First-principles data

double half-Heusler Ti2FeNiSb2 (I-42d) by r2SCAN => elastic constant (C11) 272 GPa, elastic constant (C12) 85.5 GPa, elastic constant (C13) 86.2 GPa, elastic constant (C33) 276 GPa, elastic constant (C44) 73.6 GPa, elastic constant (C66) 69.0 GPa
Ga4SnS7 (Pc), Sn monovacancy (V_Sn), at the allowed chemical potentials that minimize its formation energy by r²SCAN with HSE06 band edges (remark: further charges may be stable) => formation energy with Fermi level in mid gap 0.70 eV
Zr5SbAs2 (I4/mcm) by r2SCAN => colour CIELAB (L*) 75, colour CIELAB (a*) 3, colour CIELAB (b*) 5, colour CIELAB (C*) 6
SrAgSF (P4/nmm) by r2SCAN (remark: without LO-TO splitting) => top optical phonon 317 cm⁻¹
YIrZn2 (Pnma) by r2SCAN => permittivity at 633 nm (ε1) 3.5, permittivity at 633 nm (ε2) 17
famatinite Cu3SbS4 (I-42m), (100) biaxial strain, ε = +2.4% by optB88-vdW => density of states within about 0.2 eV of the Fermi level 0.388 states/eV per atom, energy relative to the unstrained cell 5.018 meV/atom, mean in-plane stress, positive in tension 1.534 GPa
zinc phosphorus trisulfide (C2/m), Zn monovacancy (V_Zn) by r²SCAN+rVV10 with HSE06 band edges => transition level above valence band (0/-2) 0.44 eV, transition level below conduction band (0/-2) 2.74 eV
Ca3Al2As4 (C2/c), holes by r²SCAN + SOC => highest power factor over relaxation time (300 K) 2.8 ×10¹⁰ W/(m K² s), highest power factor over relaxation time (600 K) 7.6 ×10¹⁰ W/(m K² s), highest power factor over relaxation time (900 K) 13 ×10¹⁰ W/(m K² s)
C15H16BrNO4 (P2_1) by r²SCAN+rVV10 => energy above hull 192 meV/atom, cohesive energy 4.90 eV/atom, density 1.66 g/cm³
Sr2Rh4Bi3Sb (P-4m2) by r2SCAN => nearest neighbours (Rh–Bi) 2.68 Å, nearest neighbours (Rh–Sb) 2.68 Å, nearest neighbours (Sr–Rh) 3.56 Å
Cd3ZnS3Te (P3m1) by CAM-B3LYP => calculated smallest direct gap 3.154 eV
parakeldyshite (Na2ZrSi2O7), absolute temperature 300 K by r2SCAN => frequency below which heat is carried (50%) 69 cm-1, frequency below which heat is carried (90%) 408 cm-1
Rh3Cu (I4/mmm) by r2SCAN (remark: metallic, and in good metals electrons carry most of the heat) => electronic thermal conductivity by Wiedemann Franz at 300 K 60 W/(m K), bulk over shear modulus 2.23, longitudinal sound speed 5.84 km/s, transverse sound speed 3.09 km/s, mean sound speed 3.46 km/s, Debye temperature 435 K, minimum lattice thermal conductivity 1.2 W/(m K)
GdAgTl (P-6m2) by r2SCAN => calculated band gap 0.00 eV
Rb3La3US8 (R-3m) by r²SCAN+rVV10 => energy above hull 31 meV/atom, cohesive energy 5.15 eV/atom, density 4.06 g/cm³, formation energy with spin-orbit coupling -2.100 eV/atom
Ti2CuSb3 (P-4m2) by r2SCAN => nearest neighbours (Cu–Sb) 2.67 Å, nearest neighbours (Ti–Sb) 2.83 Å
NiAs-type IrSb by PBEsol => bulk modulus 181 GPa
LuRuO4 (P2_1/c) by r2SCAN => mean spins with what they induce (Ru) 2.52 μB
Sc3Hf2N4 (C2/m) by r2SCAN => absorption of a small sphere in water (400 to 700 nm) 26 μm²/μm³, absorption of a small sphere in water (700 to 1350 nm) 7.9 μm²/μm³
AgCdAlTe3 (Cm) by r²SCAN+rVV10 => calculated least direct gap 0.94 eV
diamond (110) with a Ru overlayer by r2SCAN => interface energy 4.22 J/m²
Sc2RuGa3 (R-3m), 99Ru Mössbauer resonance by r2SCAN => isomer shift against Ru metal (Ru) -0.40 mm/s, quadrupole coupling (Ru) 0.29 mm/s, field gradient Vzz (Ru) 3.77 ×10²¹ V/m², field gradient's asymmetry (Ru) 0.00
InGeNbO6 (P4_2nm) by r2SCAN => elastic constant (C11) 284 GPa, elastic constant (C12) 182 GPa, elastic constant (C13) 155 GPa, elastic constant (C33) 452 GPa, elastic constant (C44) 85.3 GPa, elastic constant (C66) 209 GPa
ordered SnSe0.5S1.5 (Pm), electrons in the conduction band by HSE06 + SOC => Seebeck coefficient at 600 K (doping 1e+18 per cm³) -639 μV/K, Seebeck coefficient at 600 K (doping 1e+19 per cm³) -441 μV/K, Seebeck coefficient at 600 K (doping 1e+20 per cm³) -249 μV/K, Seebeck coefficient at 600 K (doping 1e+21 per cm³) -88 μV/K
NiRhPdGa (F-43m) by r2SCAN => volume 13.3 Å³ per atom
barium thiosilicate (Ama2) by r²SCAN+rVV10 => nearest neighbours (Si–S) 2.13 Å, nearest neighbours (Ba–S) 2.97 Å
BaYCuTe3 (P2_1/m) by r²SCAN+rVV10 => electrons per atom (filled shells, Ba 5p) 6.0, band centre from the valence band top (filled shells, Ba 5p) -13.76 eV, electrons per atom (filled shells, Y 4d) 1.9, electrons per atom (filled shells, Cu 3d) 9.9, band centre from the valence band top (filled shells, Cu 3d) -2.17 eV, electrons per atom (filled shells, Te 5s) 1.8
tetragonal scheelite BiVO4 (I41/a), (101) surface, ending in Bi over O, from the bulk band edges by r2SCAN => surface electron affinity 3.67 eV
Sr3Ce2PaN6 (C2/m) by r2SCAN => highest phonon frequency 554 cm-1, mean phonon frequency 226 cm-1, Debye temperature of the mean phonon frequency 433 K, widest phonon gap 48 cm-1, zero point energy 42.0 meV/atom, isochoric specific heat at 298 K 0.311 J/(g K)
FeSn2SbO8(110) slab (Immm) by r²SCAN+U => surface energy 1.38 J/m²
C28H28P6 (P-1) by r²SCAN+rVV10 => nearest neighbours (C–H) 1.08 Å, nearest neighbours (C–C) 1.39 Å, nearest neighbours (C–P) 1.83 Å, nearest neighbours (P–P) 2.21 Å
CuAgAl2 (P4/mmm) by r2SCAN => absorption of a small sphere in water (400 to 700 nm) 13 μm²/μm³, absorption of a small sphere in water (700 to 1350 nm) 2.1 μm²/μm³